| formula | space group | functional | real part of the dielectric function at 633 nm | imaginary dielectric function ε_2(633 nm) |
|---|---|---|---|---|
| Co4 Cr1 Mn3 | I4/mmm, no. 139 | r2SCAN | -7.7 | 27 |
| C2 Se1 Zr4 | R3̄m, no. 166 | r2SCAN | 0.62 | 14 |
| Si1 Sn2 Sr6 | P6̄2m, no. 189 | r2SCAN | 3.8 | 20 |
| Ca2Au4SnGe3 | P-4m2 | r2SCAN | -2.2 | 9.6 |
| Rh4GaSi3 | R3 | r2SCAN | 12 | 11 |
| In1 Mo3 Te3 | P6₃/m, no. 176 | r2SCAN+rVV10 | 22 | 18 |
| Ag2 La6 Zn1 | P3̄m1, no. 164 | r2SCAN | -11 | 21 |
| cobalt disilicide (CoSi₂) | Cmce, no. 64 | r2SCAN | 4.8 | 10 |